* InPd3Ag3Sb in Imm2, no. 44: MS-PBEl unit cell volume 277.7 Å³, number of atoms in the cell 16
* Ta2O5 in I4/mmm, no. 139: SevenNet-l3i5+D3(BJ) (machine-learned potential) unit cell volume 267.8 Å³, number of formula units Z 2, volume per atom 19.13 Å³
* Bi2Cu2O2SSe in P4mm, no. 99: vdW-DF2 cell volume V (Z = 1) 152.2 Å³
* Bi2CuO4 in I4/mmm: r2SCAN+D3(BJ) unit-cell volume 190.4 Å³, number of atoms in the cell 14
* Al2PSbO8 in Cmmm, no. 65: LDA volume of the conventional unit cell 213.2 Å³, number of atoms in the cell 24
* Ta2Se in P4/nmm: PET-OMAD-S (machine-learned potential) cell volume V 115.0 Å³, number of formula units Z 2, volume per atom 19.17 Å³
* Al8Re4Ca in I4/mmm, no. 139: r²SCAN cell volume 424.1 Å³, number of atoms in the cell 26, volume per atom 16.31 Å³
* CdIn2MgCl6 in R3, no. 146: r²SCAN volume of the conventional unit cell (hexagonal axes) 777.6 Å³, number of formula units Z 3
* NaDySSe in R3m: SevenNet-0 (machine-learned potential) volume of the unit cell (hexagonal axes, 12 atoms) 293.8 Å³
* Bi4Te3S3 in Pmn21: PET-OMAD-S+D3(BJ) (machine-learned potential) unit cell volume 555.1 Å³, number of atoms in the cell 20, volume per atom 27.76 Å³
* Sn2In3Pd4 in C2/m, no. 12: HSE volume of the unit cell (18 atoms) 357.7 Å³
* ScLaB2Te6 in R-3, no. 148: GGA-PBEsol cell volume (hexagonal axes, Z = 3) 934.7 Å³, volume per atom 31.16 Å³